{"compound": "Ta2MnFe3", "space_group": "R-3m", "method": "DFT-r2SCAN", "incompressibility [GPa]": 190}
{"compound": "SrMnN2", "space_group": "#14", "method": "r²SCAN+SOC", "MCA constant [MJ/m³]": 0.24, "anisotropy energy E_ani [meV per magnetic atom]": 0.087}
{"compound": "BaCoNpO5", "space_group": "#15", "method": "r²SCAN+U", "volume [Å³/atom]": 16.2}
{"compound": "NaSmTe2", "space_group": "R-3m", "method": "r²SCAN+SOC", "remark": "The undoped crystal's own electrons and holes change the coefficient by 10 μV/K or more up to 10¹⁸ per cm³ at 900 K, and the second set's often at heavier doping and lower temperature too. Those values hang on the gap, and on giving electrons and holes the same relaxation time. r2SCAN usually makes a gap too narrow. In the DFT code and without spin-orbit coupling, HSE06 gives these bands a gap of 1.72 eV", "intrinsic Seebeck coefficient at 600 K [μV/K]": -145, "intrinsic Seebeck coefficient at 900 K [μV/K]": -136}
{"compound": "Al6Si5", "space_group": "#167", "method": "MACE-MPA-0 (machine-learned potential)", "elastic tensor component C44 [GPa]": 19.45, "ν (Hill average)": 0.371, "longitudinal wave velocity of the polycrystalline aggregate [km s⁻¹]": 6.558, "transverse wave speed cT in a polycrystalline solid [km s⁻¹]": 2.967, "elastic Debye temperature θD [K]": 371.4}
{"compound": "CeZr2F11", "space_group": "#72", "method": "r²SCAN+U", "mean Bader charge on cerium atoms [e]": 2.44, "mean Bader charge on zirconium atoms [e]": 2.92, "mean Bader charge on fluorine atoms [e]": -0.75}
{"compound": "LaPtAl3", "space_group": "#107", "method": "DFT-r2SCAN", "volume [Å³/atom]": 20.4}
{"compound": "a-Al0.53Si0.29B0.18O1.65", "method": "r²SCAN+rVV10", "remark": "a learned potential made the glass; this method failed its lab check; its conductivities tend to be low", "κAF at 100 K [W/(m K)]": 0.439, "κAF at 150 K [W/(m K)]": 0.641, "κAF at 200 K [W/(m K)]": 0.789, "κAF at 250 K [W/(m K)]": 0.898, "κAF at 400 K [W/(m K)]": 1.09, "κAF at 500 K [W/(m K)]": 1.15}
{"compound": "Bi2ScCrO6", "space_group": "#14", "method": "r²SCAN+U", "incompressibility [GPa]": 178}
{"compound": "Fr2KGdCl6", "space_group": "#225", "method": "r²SCAN+rVV10", "maximum chlorine nuclear quadrupole resonance (NQR) frequency [MHz]": 1.79}
{"compound": "pyrochlore yttrium digermanate", "space_group": "#227", "system": "wavelength: 193, thickness: 2000, diameter: 50, bias: 3, gap: G0W0, bands: semilocal", "method": "G0W0 from r²SCAN, with r²SCAN's spin-orbit correction", "calculated bandgap of the photodiode absorber [eV]": 5.84}
{"compound": "NiTeSe (2L)", "method": "r²SCAN+rVV10", "remark": "this method failed a lab check: work of separation", "energy per unit area required to separate the layers [J/m^2]": 0.638}
{"compound": "HfSi2O6", "space_group": "#15", "system": "neutral V_O, at the O-rich extreme", "method": "DFT-r2SCAN", "defect formation energy [eV]": 5.78}
{"compound": "LaPdAuIn", "space_group": "#160", "method": "DFT-r2SCAN", "incompressibility [GPa]": 79}
{"compound": "Sc3Au4Ga4", "space_group": "#71", "method": "DFT-r2SCAN", "electronic density of states N(EF) with SO coupling [per eV per atom]": 0.42}
{"compound": "Sc3Fe7B2", "space_group": "R-3m", "method": "DFT-r2SCAN", "calculated energy gap [eV]": 0.00}
{"compound": "a-O-Hf (33.3 at.% Hf, balance O)", "system": "Si_Hf, mean across sites", "method": "DFT-HSE06", "remark": "this method missed its lab check; a learned potential made the glass", "Et − EV, vertical transition +1 → 0 [eV]": 2.72, "EC − Et, vertical transition +1 → 0 [eV]": 2.83, "Et − EV, vertical transition -2 → -1 [eV]": 2.30, "EC − Et, vertical transition -2 → -1 [eV]": 3.33}
{"compound": "(10-11) tungstia surface", "space_group": "#167", "system": "terminated by half a layer of O, with O and W beneath, from the bulk band edges", "method": "DFT-HSE06", "VBM depth below vacuum [eV]": 10.04}
{"compound": "ordered Ga0.75Al0.25N", "space_group": "#6", "system": "Co_Ga, Wyckoff position 1b at (0.0, 0.5, 0.5), most favourable chemical potential limit for the defect", "method": "r²SCAN with HSE06 band edges", "formation energy at the VBM for charge state +2 [eV]": 1.05, "formation energy at the VBM for charge state +1 [eV]": 1.59, "formation energy at the VBM for charge state 0 [eV]": 2.45, "formation energy at the VBM for charge state -1 [eV]": 4.50}
{"compound": "Ia-3 Y2O3(110)/Fm-3m SnTe(110)", "method": "r²SCAN+rVV10 with HSE06 band edges", "valence band offset Ev(film) − Ev(substrate) [eV]": -3.48, "conduction band offset Ec(film) − Ec(substrate) [eV]": 1.94}
{"compound": "Ti5S2Se8", "space_group": "C2/m", "method": "r²SCAN+rVV10", "near-Fermi-level density of states (DOS, window half-width ≈ 0.4 eV) [states/eV per atom]": 0.265}
{"compound": "MgAg2Mn2O6", "space_group": "#148", "method": "MVS", "largest local magnetic moment (spin contribution) [μ_B]": 3.126}
{"compound": "LaNiSiH", "space_group": "#129", "method": "DFT-r2SCAN", "unscreened Drude plasma frequency ħω_p [eV]": 4.26, "minimum unscreened plasma energy over polarizations [eV]": 2.99, "lowest-energy plasmon [eV]": 14.51, "αs (opaque sample) [%]": 52, "luminous transmittance T_lum for a 10 nm thin film [%]": 35, "width of the hyperbolic region [eV]": 0.00}
{"compound": "Rb2CoS2", "space_group": "#72", "method": "r²SCAN+rVV10", "one-dimensional rms displacement of Rb atoms at 0 K [Å]": 0.054, "one-dimensional rms displacement of Co atoms at 0 K [Å]": 0.049, "one-dimensional rms displacement of S atoms at 0 K [Å]": 0.059}